Simulation summary

compound & symmetry & functional & vibrationally corrected r²SCAN volume at 300 K [A^3/atom] \\
\hline
NiAs-type scandium monotelluride & P6$_3$/mmc, #194 & r2SCAN, at 300 K with vibrations & 26.00 \\